Calculated properties

SevenNet-0 (machine-learned potential) predicts that AlCu2GaO4 (#164) has a unit cell volume of 86.33 Å³ and a number of atoms in the cell of 8.
r²SCAN+rVV10 gives AgBS2 (Ima2) a cell volume V (16 atoms) of 274.4 Å³.
r2SCAN gives As3Cu8Sb (#38) a volume of the conventional unit cell of 349.3 Å³ and a number of formula units Z of 2.
PBE predicts that Al4BGaN6 (#8) has a cell volume V of 240.7 Å³, a number of formula units Z of 2 and a volume per atom of 10.03 Å³.
r2SCAN predicts that Ba4Y4SbAs3 (Amm2) has a unit cell volume of 782.1 Å³, a number of formula units Z of 2 and a volume per atom of 32.59 Å³.
HSE06 gives Au2Gd2In (#127) a conventional cell volume of 242.9 Å³ and a number of atoms in the cell of 10.
PBEsol gives In5P2Sb3 (#44) a volume of the conventional unit cell (20 atoms) of 611.9 Å³ and a volume per atom of 30.60 Å³.
r2SCAN predicts that Au2Ca2Ga2MgZn3 (#5) has a unit-cell volume of 395.4 Å³, a number of atoms in the cell of 20 and a volume per atom of 19.77 Å³.